DFT results

Compound	Symmetry	System	measured	Functional	Remark	Result
Sc2Rh4GaSn	R-3m	-	-	DFT (r2SCAN)	-	reflectance at 450 nm 43 %; reflectance at 550 nm 41 %; reflectance at 633 nm 51 %; reflectance at 650 nm 52 %
BaMg2O3	Immm	hole carriers	-	HSE06+SOC	-	absolute Seebeck coefficient S(T = 300 K) at doping level N = 1e+18 cm⁻³ 514 μV/K; absolute Seebeck coefficient S(T = 300 K) at doping level N = 1e+19 cm⁻³ 319 μV/K; absolute Seebeck coefficient S(T = 300 K) at doping level N = 1e+20 cm⁻³ 146 μV/K; absolute Seebeck coefficient S(T = 300 K) at doping level N = 1e+21 cm⁻³ 96 μV/K
BaAl(BO3)F2	P63/m	-	-	DFT (r2SCAN)	-	rigidity modulus 44 GPa; modulus of elasticity 111 GPa
Zr2Al3Si2	C2/m	-	-	DFT (r2SCAN)	-	elastic stiffness constant C46 -5.5 GPa
In2S3	Pbam	-	In2S3 (I41/amd): electronic permittivity 6.5; In2S3 (γ, P-3m1): refractive index 3.06 (300 K, As-doped)	r2SCAN+rVV10 shifted to the HSE06 gap	-	long-wavelength refractive index 2.53; high-frequency relative permittivity 6.39; refractive index at 589 nm 2.75; double refraction at long wavelengths 0.127; 589 nm birefringence 0.052; direct absorption edge (α = 1 μm⁻¹) 2.28 eV
Sc5MgZr4	P4/mmm	-	-	DFT (r2SCAN)	-	enthalpy of formation 0.0 eV atom⁻¹
La(SeO3)F	P21/c	-	-	DFT (r2SCAN)	-	energy above the hull (EAH) 22 meV/atom; E_coh 5.22 eV atom⁻¹; D_calc 5.12 g/cm3
CrPd4Au4	I4/mmm	-	-	DFT-PBEsol	not the ground state	wavenumber of the lowest-lying optical phonon at the Brillouin zone centre (negative if imaginary) 82.79 cm-1